Calculations on SrTe (P63/mmc) with DFT-LDA yield a unit cell volume (Z = 2) of 141.0 Å³. Calculations on orthorhombic YSI (Pmmn) with r2SCAN+rVV10 yield a unit-cell volume of 204.2 Å³ and a number of formula units Z of 2.